* rhombohedral GdBiO₃ (space group R-3): r²SCAN cell volume (hexagonal axes) 476.7 Å³, number of atoms in the cell 30
* rhombohedral PtCoSe₂ (space group R-3m): GGA-PBEsol unit-cell volume (hexagonal axes, 12 atoms) 207.4 Å³
* orthorhombic NbTiO₄ (space group Cmmm): MACE-MPA-0 (machine-learned potential) cell volume V (Z = 2) 138.3 Å³, volume per atom 11.52 Å³
* cubic LiPdAl₂ (space group Fm-3m): r²SCAN volume of the conventional unit cell (16 atoms) 222.9 Å³, volume per atom 13.93 Å³
* In4AlP5 (space group I-4m2): revTPSS volume of the unit cell (20 atoms) 494.6 Å³
* cubic Co₃CuN (space group Pm-3m): r²SCAN unit cell volume (Z = 1) 51.55 Å³
* (Se2S6)(I2) (space group Cm): r2SCAN+rVV10 unit-cell volume 653.4 Å³, number of atoms in the cell 20
* Mg2CdI6 (space group C2/m): LDA unit cell volume (Z = 2) 591.3 Å³, volume per atom 32.85 Å³